compound, symmetry, system, theory, remark, result
Ba2AgInO4, No. 127, -, DFT-HSE06, -, calculated least direct gap 2.56 eV
SrSnSe2, No. 8, -, vdW-DF, -, formation energy -1.5 eV per atom
La3Au2Zn, No. 123, -, DFT-r2SCAN, -, elastic constant (C11) 91.5 GPa; elastic constant (C12) 50.4 GPa; elastic constant (C13) 47.5 GPa; elastic constant (C33) 86.9 GPa; elastic constant (C44) 22.1 GPa; elastic constant (C66) 28.1 GPa
TiRhAu, No. 44, -, DFT-r2SCAN, -, states at the Fermi level 0.45 per eV per atom
Y3NbO7, No. 2, electrons in the conduction band, r2SCAN with spin–orbit coupling, -, Seebeck coefficient at 300 K (doping 1e+18 per cm³) -648 μV/K; Seebeck coefficient at 300 K (doping 1e+19 per cm³) -449 μV/K; Seebeck coefficient at 300 K (doping 1e+20 per cm³) -252 μV/K; Seebeck coefficient at 300 K (doping 1e+21 per cm³) -78 μV/K
cubic NaBr (110) grown on rhombohedral Al2O3 (0001), -, -, r2SCAN+rVV10 with HSE06 band edges, -, valence offset (film less substrate) 1.02 eV; conduction offset (film less substrate) -1.84 eV
Gd(IO3)3, P21/c, -, r2SCAN and HSE06, -, highest polar longitudinal frequency 882 cm-1
Mn2FeCoAl8, No. 139, -, DFT (LDA), -, net magnetic moment 0.2 μB per atom
Na6CdCl8, Fm-3m, -, DFT-r2SCAN, -, calculated least direct gap 4.87 eV
LaYMgAl, P4mm, -, AM05, -, density of states within about 0.2 eV of the Fermi level 0.849 states/eV per atom; mean Fermi velocity 2.190 10⁵ m/s
Ca3CoScO6, No. 167, at 300 kelvin, r2SCAN+U, -, median free path (heat carriers) 21 nm; median speed (heat carriers) 4.2 km/s; median lifetime (heat carriers) 5.0 ps
Ho5ZnSe4, No. 87, -, DFT-r2SCAN, 4f levels left out, calculated band gap 0.0 eV